First-principles data

Y3Cu2In3 (P-62m), (10-10) surface, 12.9 Å film | HSE03 | work function φ: 3.40 eV